## Zr₂HfScP₄ (P2/m, No. 10)
r2SCAN results
C46: 39.6 GPa

## La2Hf2O7 (P21)
r2SCAN results
C11: 291 GPa
C12: 120 GPa
C13: 75.6 GPa
C22: 269 GPa
C23: 70.3 GPa
C33: 179 GPa

## C₁₀H₉NO₅S (P1̄, No. 2)
r²SCAN+rVV10 results
C11: 18.0 GPa
C12: 11.8 GPa
C13: 8.8 GPa
C22: 15.5 GPa
C23: 7.3 GPa
C33: 20.7 GPa

## ordered Cd₀.₅Zn₀.₅Te₀.₅Se₀.₅ (R3m, No. 160)
r²SCAN+rVV10 and r²SCAN results
C11: 84.0 GPa
C12: 39.5 GPa
C13: 34.9 GPa
C33: 91.6 GPa
C44: 15.7 GPa
C14: -6.9 GPa

## Bi3Se2S2 (C2/m)
r²SCAN+rVV10 results
C46: -0.4 GPa

## ordered Cd₀.₅Zn₀.₅O (Pmn2₁, No. 31)
r2SCAN results
C11: 166 GPa
C12: 85.2 GPa
C13: 106 GPa
C22: 194 GPa
C23: 127 GPa
C33: 130 GPa

## Zn₁₂Sc (I4/mmm, No. 139)
r2SCAN results
C11: 197 GPa
C12: 42.5 GPa
C13: 63.7 GPa
C33: 148 GPa
C44: 61.2 GPa
C66: 49.3 GPa

## Ag₄La₃Sr (P4/mmm, No. 123)
r2SCAN results
C11: 75.4 GPa
C12: 32.3 GPa
C13: 37.6 GPa
C33: 72.5 GPa
C44: 21.4 GPa
C66: 14.4 GPa

## C₁₂H₂₆N₂O₁₀ (P1̄, No. 2)
r²SCAN+rVV10 results
C11: 37.4 GPa
C12: 17.3 GPa
C13: 21.1 GPa
C22: 27.0 GPa
C23: 17.8 GPa
C33: 65.9 GPa

## Cu₄Dy₄K₂Se₉ (C2/m, No. 12)
r2SCAN results
C11: 80.1 GPa
C12: 35.8 GPa
C13: 29.9 GPa
C22: 112 GPa
C23: 20.7 GPa
C33: 95.9 GPa

## Zn₄Ag₂Sr₃ (C2/m, No. 12)
r2SCAN results
C11: 56.0 GPa
C12: 37.0 GPa
C13: 24.2 GPa
C22: 67.6 GPa
C23: 38.2 GPa
C33: 57.6 GPa

## Mg2MnTeO6 (R3)
r²SCAN+U results
C15: -3.2 GPa